First-principles data

When trigonal Ta10Al6B (space group P-31m, No. 162) is calculated with r²SCAN, the unit cell volume (17 atoms) is 276.9 Å³ and the volume per atom is 16.29 Å³.

We ran r²SCAN+rVV10 on RbWOBr4 (space group C2/m) and found that its unit cell volume (Z = 2) is 381.9 Å³ and its volume per atom is 27.28 Å³.

When tetragonal RuCu3Ni5 (space group I-4m2, No. 119) is calculated with r²SCAN, the unit cell volume (18 atoms) is 243.2 Å³ and the volume per atom is 13.51 Å³.

When GaAlP2 (space group R3m) is calculated with GFN1-xTB (tight binding), the unit cell volume (hexagonal axes) is 262.9 Å³, the number of formula units Z is 3 and the volume per atom is 21.90 Å³.

We ran r²SCAN+rVV10 on IrSe2 (space group P-3m1) and found that its unit cell volume (Z = 1) is 59.46 Å³.

We ran rev-vdW-DF2 on rhombohedral hafnium(IV) telluride (space group R-3m, No. 166) and found that its unit cell volume (hexagonal axes) is 278.6 Å³ and its number of formula units Z is 3.

We ran PBE+D3(BJ) on HfPtS4 (space group P2/m) and found that its unit cell volume is 118.5 Å³ and its number of formula units Z is 1.

When orthorhombic barium nickel tetrafluoride (space group Cmc2_1, No. 36) is calculated with r²SCAN+D3, the unit cell volume is 343.0 Å³ and the number of atoms in the cell is 24.

When monoclinic bismuth orthovanadate (space group C2, No. 5) is calculated with HSE06, the unit cell volume is 196.5 Å³, the number of formula units Z is 2 and the volume per atom is 16.37 Å³.

We ran r²SCAN+rVV10 on monoclinic Sr3Se2I2 (space group C2/m, No. 12) and found that its unit cell volume (Z = 2) is 527.8 Å³ and its volume per atom is 37.70 Å³.

When trigonal CTi2 (space group P-3m1, No. 164) is calculated with GFN1-xTB (tight binding), the unit cell volume (Z = 1) is 38.02 Å³.

We ran r²SCAN on monoclinic Rb2SF6 (space group C2/m, No. 12) and found that its unit cell volume (Z = 4) is 682.6 Å³.

We ran PBEsol on orthorhombic NaLaHf2O6 (space group Imm2, No. 44) and found that its unit cell volume (20 atoms) is 262.8 Å³ and its volume per atom is 13.14 Å³.

When trigonal InGa5P2As4 (space group P3m1, No. 156) is calculated with N12, the unit cell volume is 269.1 Å³ and the number of atoms in the cell is 12.

When tetragonal LaTi4Pd2 (space group I4_1/amd, No. 141) is calculated with r²SCAN, the unit cell volume (28 atoms) is 550.2 Å³.

When schafarzikite (FeSb2O4) is calculated with PBE0, the unit cell volume (28 atoms) is 448.6 Å³.

We ran r²SCAN+rVV10 on Na2In2Te3Se (space group C2) and found that its unit cell volume is 559.7 Å³, its number of atoms in the cell is 16 and its volume per atom is 34.98 Å³.

We ran rev-vdW-DF2 on trigonal W2V2SeTe7 (space group P3m1, No. 156) and found that its unit cell volume is 295.7 Å³, its number of formula units Z is 1 and its volume per atom is 24.64 Å³.

When orthorhombic In7P3As3Sb (space group Imm2, No. 44) is calculated with PBEsol, the unit cell volume is 779.2 Å³ and the number of formula units Z is 2.

When Cs3KNa2I6 (space group C2/m) is calculated with r²SCAN+rVV10, the unit cell volume (24 atoms) is 1086 Å³.

When monoclinic Ba2MgInAu4Zn4 (space group C2/m, No. 12) is calculated with r²SCAN+rVV10, the unit cell volume (Z = 2) is 537.2 Å³ and the volume per atom is 22.38 Å³.

We ran PBEsol on tetragonal Ti2RuSi2 (space group P4/mbm, No. 127) and found that its unit cell volume is 142.8 Å³, its number of formula units Z is 2 and its volume per atom is 14.28 Å³.

We ran AM05 on orthorhombic titanium(IV) oxide (space group Pna2_1, No. 33) and found that its unit cell volume is 291.4 Å³, its number of atoms in the cell is 12 and its volume per atom is 24.28 Å³.

When tetragonal MoPdCo2Ge2 (space group P4mm, No. 99) is calculated with PET-OMat-S (machine-learned potential), the unit cell volume (Z = 1) is 83.16 Å³.